Computed values

r²SCAN run on Pd4Zn2InSn in P4/mmm finished: states at Fermi level with spin-orbit coupling = 0.34 per eV per atom
r²SCAN run on RhIr3Al4 in I4/mmm finished: states at Fermi level with spin-orbit coupling = 0.27 per eV per atom, cohesive energy with spin-orbit coupling = 5.90 eV/atom
r²SCAN run on Ti₂Ta₄C₃S₃ in C2/c, monoclinic finished: states at Fermi level with spin-orbit coupling = 0.30 per eV per atom, cohesive energy with spin-orbit coupling = 6.98 eV/atom
r²SCAN run on Ba₂La₃Sn₄ in P2₁/c, monoclinic finished: states at Fermi level with spin-orbit coupling = 0.25 per eV per atom
r²SCAN run on SmPdPb in P-62m finished: states at Fermi level with spin-orbit coupling = 0.39 per eV per atom
r²SCAN run on SrPdPt₂Ga₄ in R3̄m, rhombohedral finished: states at Fermi level with spin-orbit coupling = 0.29 per eV per atom
r²SCAN+rVV10 run on NaBeTiTe₃ in P2₁/m, monoclinic finished: states at Fermi level with spin-orbit coupling = 0.14 per eV per atom
r²SCAN+rVV10 run on Ba₃Au₂Bi₂ in C2/m, monoclinic finished: states at Fermi level with spin-orbit coupling = 0.45 per eV per atom
r²SCAN run on Ti4AuZn in P4/mmm finished: states at Fermi level with spin-orbit coupling = 0.65 per eV per atom
r²SCAN run on TaNbWRu in F4̄3m, cubic finished: states at Fermi level with spin-orbit coupling = 0.30 per eV per atom, cohesive energy with spin-orbit coupling = 7.14 eV/atom
r²SCAN run on AuZnGe in F4̄3m, cubic finished: states at Fermi level with spin-orbit coupling = 0.28 per eV per atom
r²SCAN run on MgAu₂ZnAl in P3m1, trigonal finished: states at Fermi level with spin-orbit coupling = 0.23 per eV per atom